DFT results

With DFT-r2SCAN, we obtain for Co3RhGa4 (Pmmm, No. 47) a number of 4p electrons per gallium atom in filled states of 2.3 and a gallium 4p band centre (filled states only, Fermi level at zero) of -4.63 eV.

With DFT-r2SCAN, we obtain for Hf4GaN2 (Cmcm) a Hf-5d N(EF) per eV per Hf atom of 0.46, a Ga-4s N(EF) per eV per Ga atom of 0.008, a Ga-4p N(EF) per eV per Ga atom of 0.15 and a N-2p N(EF) per eV per N atom of 0.060.

Calculations on Mg2AlSi2 (Immm, No. 71) (-1.6% uniaxial strain along [010]) with DFT-PBEsol yield a DOS within ~0.2 eV of EF of 0.347 states/eV per atom, a strain energy per atom of 2.590 meV/atom and a tension-positive uniaxial stress of -2.930 GPa.

Calculations on a fluorine dopant on a sulfur site (F_S) in As2SeS2 (P21/c, No. 14) (site 4e at 0.37 0.63 0.38, in the growth that favours it most) with r2SCAN+rVV10 with HSE06 band edges (remark: further charges may be stable) yield a formation energy (charge +1, Fermi level at VBM) of -0.09 eV, a formation energy (charge 0, Fermi level at VBM) of 1.11 eV and a formation energy (charge -1, Fermi level at VBM) of 2.29 eV.

Calculations on molybdenum disilicide (P4/mmm, No. 123) with DFT-r2SCAN yield an enthalpy of formation of 0.24 eV atom⁻¹. In the lab, MoSi2 (I4/mmm) shows a formation enthalpy of -134 kJ/mol, or -0.463 eV/atom (298 K).

Calculations on VN(100) (Fm-3m)/Ba2CaWO6(001) (I4/m) with r2SCAN+rVV10 (remark: this method failed a lab check: work of separation) yield a work per unit area to separate the interface into two free surfaces of 2.09 J m-2.

Calculations on Nb3IrN (Cmcm, No. 63) with DFT-r2SCAN yield an enthalpy of formation of -0.81 eV atom⁻¹.

Calculations on a nickel dopant on a zinc site (Ni_Zn) in zinc antimonite (P42/mbc, No. 135) with r2SCAN with HSE06 band edges yield a number of unpaired electrons in the +1 charge state of 1 and a number of unpaired electrons in the 0 charge state of 2.

Calculations on mobile holes (h⁺) in Tb2MgGe2 (P4/mbm, No. 127) with r2SCAN+SOC (remark: The undoped crystal's own electrons and holes change the coefficient by 10 μV/K or more up to 10²¹ per cm³ at 300 K, up to 10²¹ at 600 K and up to 10²¹ at 900 K, and the second set's often at heavier doping and lower temperature too. Those values hang on the overlap, and on giving electrons and holes the same relaxation time. r2SCAN can close a real gap. In the DFT code and without spin-orbit coupling, HSE06 gives these bands no gap) yield a (S²σ/τ)_max at T = 300 K of 0.11 ×10¹⁰ W/(m K² s), a (S²σ/τ)_max at T = 600 K of 0.28 ×10¹⁰ W/(m K² s) and a (S²σ/τ)_max at T = 900 K of 0.59 ×10¹⁰ W/(m K² s).

Calculations on wurtzite beryllium sulphide (P63mc, No. 186) with GW (G0W0@r2SCAN) yield a calculated minimum direct band gap of 6.881 eV.

Calculations on Ti6In2N (P-3m1, No. 164) with r2SCAN+D3(BJ)-ATM yield an enthalpy of formation of -0.68 eV atom⁻¹.

With r2SCAN+D4, we obtain for the (11-1) face of 2,4,6-trichloro-1,3,5-triazine (C2/c, No. 15) a specific surface energy of 0.11 J m-2.